First-principles data

We ran HSE on Ba4 Cl1 Sb1 Te2 (I4/mmm) and found that its cell volume V is 678.8 Å³ and its number of atoms in the cell is 16.

When Ag3 Pd5 (Fmmm) is calculated with GGA-PBEsol, the volume of the conventional unit cell is 488.4 Å³, the number of atoms in the cell is 32 and the volume per atom is 15.26 Å³.

We ran r²SCAN on SrAuO2 (R-3m) and found that its cell volume (hexagonal axes) is 238.6 Å³ and its number of atoms in the cell is 12.

When Al1 Pt2 Sb1 Ti2 (I-42d) is calculated with GGA-PBEsol, the conventional cell volume is 444.6 Å³ and the number of formula units Z is 4.

We ran r²SCAN on Cl4 O2 Rb2 Ru1 (I4/mmm) and found that its unit-cell volume (18 atoms) is 467.0 Å³.

When C2 Ta1 W1 (C2/m) is calculated with GGA-PBEsol, the cell volume V is 170.4 Å³ and the number of atoms in the cell is 16.

We ran r2SCAN+rVV10 on Al1 Cs1 S4 Si1 (I-4) and found that its volume of the unit cell (14 atoms) is 382.2 Å³.

When Ag1 Br6 Mg2 Rb1 (C2/c) is calculated with r2SCAN+rVV10, the unit cell volume is 1332 Å³ and the number of formula units Z is 4.

When As4 Ge3 (P-43m) is calculated with r2SCAN+SOC, the cell volume V (7 atoms) is 163.2 Å³.

We ran HISS on CaAg (Pm-3m) and found that its volume of the unit cell (2 atoms) is 53.46 Å³ and its volume per atom is 26.73 Å³.

When Cd1 O4 Sn2 Zn1 (P4/mmm) is calculated with MACE-MPA-0 (machine-learned potential), the unit cell volume is 117.6 Å³ and the number of formula units Z is 1.

When Sr3V2O5Br2 (I4/mmm) is calculated with GGA-PBEsol, the cell volume V (Z = 2) is 392.6 Å³.

We ran r2SCAN+rVV10 on Cr2 In1 K1 O8 (R-3) and found that its cell volume V (hexagonal axes) is 492.8 Å³ and its number of formula units Z is 3.

When F1 O4 Ru1 Sr1 (C2/m) is calculated with DFT-LDA, the unit-cell volume (28 atoms) is 503.5 Å³.

When CsCl-type HfNi is calculated with GGA-PBE, the unit cell volume is 32.28 Å³ and the number of formula units Z is 1.

When VO2 (Imma) is calculated with r2SCAN+U, the unit cell volume (12 atoms) is 132.0 Å³.

We ran SCAN on Ga1 Si3 W2 (P4mm) and found that its unit cell volume (Z = 1) is 82.54 Å³ and its volume per atom is 13.76 Å³.

We ran r²SCAN on CaCdSn2O6 (Imm2) and found that its unit cell volume is 247.9 Å³ and its number of formula units Z is 2.

We ran PET-MAD-S 1.6 (machine-learned potential) on Bi2 In6 P1 Sb3 (Cm) and found that its unit cell volume is 823.2 Å³, its number of atoms in the cell is 24 and its volume per atom is 34.30 Å³.

We ran SevenNet-l3i5 (machine-learned potential) on As1 Ca1 Fe1 P1 Rh1 (C2) and found that its volume of the unit cell (10 atoms) is 160.0 Å³.

We ran r²SCAN on Ir1 La1 Si1 (I4₁md) and found that its conventional cell volume is 261.5 Å³, its number of atoms in the cell is 12 and its volume per atom is 21.79 Å³.

When Mo3 S2 Te4 (P3m1) is calculated with vdW-DF-cx, the unit cell volume (Z = 1) is 209.9 Å³ and the volume per atom is 23.32 Å³.

We ran GGA-PBEsol on Cu2SnTe3 (Cm) and found that its unit cell volume (Z = 2) is 338.1 Å³.

We ran GGA-PBEsol on Bi1 Ga1 O3 (R-3) and found that its cell volume (hexagonal axes) is 432.0 Å³ and its number of atoms in the cell is 30.

When LaPt2Ni (P4/mmm) is calculated with DFT-LDA, the volume of the conventional unit cell (4 atoms) is 66.77 Å³.

We ran r²SCAN on O5 Re1 Sr2 (C2/m) and found that its volume of the unit cell (32 atoms) is 427.8 Å³.

We ran SevenNet-l3i5 (machine-learned potential) on Cu4 Ir1 Mg2 Pt1 (I4/mmm) and found that its unit cell volume (Z = 2) is 224.8 Å³ and its volume per atom is 14.05 Å³.

We ran MACE-MPA-0 (machine-learned potential) on O6 Sc1 Y3 (R-3) and found that its volume of the unit cell (hexagonal axes) is 869.7 Å³, its number of atoms in the cell is 60 and its volume per atom is 14.49 Å³.

When Fe1 La1 Si1 (P4/nmm) is calculated with optB88-vdW, the unit cell volume is 119.6 Å³ and the number of atoms in the cell is 6.

When Mo1 Nb1 (Cmmm) is calculated with GGA-PBEsol, the unit cell volume is 65.54 Å³ and the number of atoms in the cell is 4.

When O10 P1 Pb1 V3 (Pna2₁) is calculated with r2SCAN+U, the volume of the conventional unit cell (60 atoms) is 879.0 Å³.

We ran SevenNet-l3i5 (machine-learned potential) on Cu4OS (P-43m) and found that its cell volume V (6 atoms) is 97.34 Å³ and its volume per atom is 16.22 Å³.